Calculated properties

crystal	symmetry	functional	result
orthorhombic C1 Nb3 Si1	Cmcm	r2SCAN	PDOS(EF) of niobium 4d orbitals per eV per atom of Nb 0.63; PDOS(EF) of silicon 3p orbitals per eV per atom of Si 0.081; PDOS(EF) of carbon 2p orbitals per eV per atom of C 0.11
tetragonal Ag2 Ba5 Ga1	I4/mcm	r2SCAN	PDOS(EF) of barium 5d orbitals per eV per atom of Ba 0.76; PDOS(EF) of silver 4d orbitals per eV per atom of Ag 0.024; PDOS(EF) of gallium 4s orbitals per eV per atom of Ga 0.023; PDOS(EF) of gallium 4p orbitals per eV per atom of Ga 1.18
rhombohedral Ga4 La1 Ni2 Ru1	R-3m	r2SCAN	PDOS(EF) of lanthanum 5d orbitals per eV per atom of La 0.67; PDOS(EF) of lanthanum 4f orbitals per eV per atom of La 0.15; PDOS(EF) of nickel 3d orbitals per eV per atom of Ni 0.49; PDOS(EF) of ruthenium 4d orbitals per eV per atom of Ru 0.69; PDOS(EF) of gallium 4s orbitals per eV per atom of Ga 0.036; PDOS(EF) of gallium 4p orbitals per eV per atom of Ga 0.25
monoclinic Al7 Ir2 Mg3	C2/c	r2SCAN	PDOS(EF) of iridium 5d orbitals per eV per atom of Ir 0.36; PDOS(EF) of aluminum 3p orbitals per eV per atom of Al 0.32
orthorhombic Bi1 C1 Sc4 Sn1	Cmcm	r2SCAN	PDOS(EF) of scandium 3d orbitals per eV per atom of Sc 1.14; PDOS(EF) of tin 5s orbitals per eV per atom of Sn 0.008; PDOS(EF) of tin 5p orbitals per eV per atom of Sn 0.087; PDOS(EF) of carbon 2p orbitals per eV per atom of C 0.036; PDOS(EF) of bismuth 6s orbitals per eV per atom of Bi 0.006; PDOS(EF) of bismuth 6p orbitals per eV per atom of Bi 0.048
Y4CoBi	P21/c	r2SCAN	PDOS(EF) of yttrium 4d orbitals per eV per atom of Y 0.42; PDOS(EF) of cobalt 3d orbitals per eV per atom of Co 0.29; PDOS(EF) of bismuth 6s orbitals per eV per atom of Bi 0.006; PDOS(EF) of bismuth 6p orbitals per eV per atom of Bi 0.062
orthorhombic Hg2 Sr1	Imma	r2SCAN	PDOS(EF) of strontium 4d orbitals per eV per atom of Sr 0.78; PDOS(EF) of mercury 5d orbitals per eV per atom of Hg 0.009
tetragonal Dy11 In6 Si4	I4/mmm	r2SCAN	PDOS(EF) of dysprosium 5d orbitals per eV per atom of Dy 0.53; PDOS(EF) of indium 5s orbitals per eV per atom of In 0.024; PDOS(EF) of indium 5p orbitals per eV per atom of In 0.43; PDOS(EF) of silicon 3p orbitals per eV per atom of Si 0.14
tetragonal Cu2 In2 Ir1 Pt1 Ti2	P-4m2	r2SCAN	PDOS(EF) of titanium 3d orbitals per eV per atom of Ti 1.51; PDOS(EF) of iridium 5d orbitals per eV per atom of Ir 0.38; PDOS(EF) of platinum 5d orbitals per eV per atom of Pt 0.16; PDOS(EF) of copper 3d orbitals per eV per atom of Cu 0.26; PDOS(EF) of indium 5s orbitals per eV per atom of In 0.020; PDOS(EF) of indium 5p orbitals per eV per atom of In 0.34
monoclinic In2 P1 Sr6	P21/c	r2SCAN	PDOS(EF) of strontium 4d orbitals per eV per atom of Sr 0.26; PDOS(EF) of indium 5s orbitals per eV per atom of In 0.015; PDOS(EF) of indium 5p orbitals per eV per atom of In 0.34; PDOS(EF) of phosphorus 3p orbitals per eV per atom of P 0.042
orthorhombic Ruddlesden–Popper La4Ni3O10	Cmce	r²SCAN+U	PDOS(EF) of lanthanum 5d orbitals per eV per atom of La 0.006; PDOS(EF) of lanthanum 4f orbitals per eV per atom of La 0.005; PDOS(EF) of nickel 3d orbitals per eV per atom of Ni 0.19; PDOS(EF) of oxygen 2p orbitals per eV per atom of O 0.12
cubic Mn1 Ni1 Rh1 Zn1	F-43m	r2SCAN	PDOS(EF) of manganese 3d orbitals per eV per atom of Mn 0.38; PDOS(EF) of nickel 3d orbitals per eV per atom of Ni 0.27; PDOS(EF) of rhodium 4d orbitals per eV per atom of Rh 0.37; PDOS(EF) of zinc 3d orbitals per eV per atom of Zn 0.011